Computed values

Cu3Au-type PtCu3 by DFT (r2SCAN) → density of states N(E) averaged over approximately EF ± 0.4 eV 0.384 states/eV per atom, GH 59.56 GPa, Young's modulus E in the Hill approximation 161.8 GPa, C11 234.8 GPa, C12 167.6 GPa, C44 87.28 GPa
Sn9Si (space group Cm), V_Sn^{×} (site 5 of 9), supercell of 30 atoms by DFT (LDA) → density of states N(E) averaged over approximately EF ± 0.4 eV 0.307 states/eV per atom
B20 NiSi (space group P213), Sb substituting for Si, 1 in 16 by DFT-PBEsol → density of states N(E) averaged over approximately EF ± 0.4 eV 0.394 states/eV per atom
TiSSe (space group P-3m1) by PBE+D3(BJ) → density of states N(E) averaged over approximately EF ± 0.4 eV 0.291 states/eV per atom
Ti2AlN (space group P63/mmc) by DFT (LDA) → density of states N(E) averaged over approximately EF ± 0.4 eV 0.459 states/eV per atom
SrAlSi (space group P-6m2), Al_Si^{×}, supercell of 24 atoms by DFT-PBEsol → density of states N(E) averaged over approximately EF ± 0.4 eV 0.392 states/eV per atom
L12 AgPt3 (space group Pm-3m) by WC+SOC → density of states N(E) averaged over approximately EF ± 0.4 eV 0.912 states/eV per atom
TaSiC2 (space group P63mc), P_C (next to 3 Si and 1 Ta), site fraction 1/16 by RPBE → density of states N(E) averaged over approximately EF ± 0.4 eV 0.336 states/eV per atom
ZrNbN2 (space group P4/mmm) by TPSS → density of states N(E) averaged over approximately EF ± 0.4 eV 0.448 states/eV per atom
Ga4Al2N3As3 (space group P3m1), Zn_Ga (site 3 of 4), site fraction 1/12 by DFT-PBEsol → density of states N(E) averaged over approximately EF ± 0.4 eV 0.083 states/eV per atom
HfNbB4 (space group Pmmm) by LAK → density of states N(E) averaged over approximately EF ± 0.4 eV 0.227 states/eV per atom
Cu2Al3 (space group P-3m1), V_Al^{×} (6-fold site), supercell of 45 atoms by r2SCAN+D3(BJ) → density of states N(E) averaged over approximately EF ± 0.4 eV 0.224 states/eV per atom